DFT results

Crystal; Symmetry; Case; Theory; Ru isomer shift δ (vs. Ru metal) [mm/s]; Ru quadrupole coupling constant [mm/s]; Electric field gradient (EFG) V_zz at ruthenium nuclei [×10²¹ V/m²]; Quadrupole asymmetry parameter for ruthenium
MgRuSn; Fdd2; 99Ru Mössbauer spectrum; r²SCAN; -0.72; -0.37; -4.76; 0.88
O7RuTl3; Pbam; ruthenium-99 Mössbauer spectra; r²SCAN; 0.11; 0.66; 8.47; 0.17
MoNiRu2; P4/mmm; ruthenium-99 Mössbauer spectra; r²SCAN; 0.04; 0.31; 3.96; 0.03
O21P6RuTa2; P2_1/c; ruthenium-99 Mössbauer spectra; r²SCAN; -1.04; 0.27; 3.50; 0.49